First-principles data

Q: What does r2SCAN give for GeMgPt6 [P4/mmm, tetragonal]?
A: The energy above hull (E_hull) is 36 meV/atom, the E_coh per atom is 5.41 eV/atom, the DOS at the Fermi level is 0.64 per eV per atom, the Sommerfeld parameter γ from the bare DOS at EF is 12.08 mJ/(mol K²), the density is 17.38 g/cm3 and the heat of formation with spin-orbit effects included is -0.418 eV/atom.

Task: estimate the PET-MAD, harmonic, on a structure that the potential relaxed and DFT didn't result for Ga3O4 [C2/m].
Answer: upper edge divided by lower edge of the lowest-frequency gap in the phonon spectrum computed with a machine-learning force field (1 without a gap) 1, EZP (ML potential) 69.8 meV/atom and vibrational entropy at 298 K from a machine-learning potential 127.4 J/(mol K)